Simulation summary

With r²SCAN, we obtain for PtAuIn4 (P4/mmm, #123) a crystal density of 10.39 g/cm^3, an E_compound − E_competing phases of 1 meV atom⁻¹, a cohesive energy of the solid of 3.58 eV per atom and a N(EF) of 0.33 per eV per atom.

Calculations on CaPt2Ge2 (P4/nmm, #129) with r2SCAN+rVV10 yield a crystal density of 10.32 g/cm^3, an E_compound − E_competing phases of -43 meV atom⁻¹, a cohesive energy of the solid of 5.34 eV per atom and a N(EF) of 0.42 per eV per atom.

Calculations on CdMn4O5 (I-4) with PBE+U yield a crystal density of 4.73 g/cm^3.

Calculations on Cd3V2O8 (C2/m, #12) with r²SCAN yield a crystal density of 5.67 g/cm^3, an E_compound − E_competing phases of 44 meV atom⁻¹ and a cohesive energy of the solid of 4.70 eV per atom.

Experimentally, LuTaO4 (phase not stated) has a density of 9.75 g/cm³. With PBE, we obtain for M-type LuTaO4 (C2/c) a crystal density of 9.54 g/cm^3, an E_compound − E_competing phases of 9 meV atom⁻¹ and a cohesive energy of the solid of 7.34 eV per atom.

With PBEsol, we obtain for Nb2Si2CN (P4mm) a crystal density of 6.502 g/cm^3, a mean nearest-neighbour distance of 2.053 Å, a cell parameter a of 3.136 Å, a lattice parameter c of 6.960 Å and a mean distance between the Si site and its first-shell neighbors of 1.962 Å.

Calculations on BaSnTe2 (R-3m, #166) with PBEsol yield a crystal density of 5.80 g/cm^3.

Calculations on CaSiN2 (I-42d, #122) with r2SCAN+rVV10 yield a crystal density of 3.36 g/cm^3 and a cohesive energy of the solid of 5.65 eV per atom.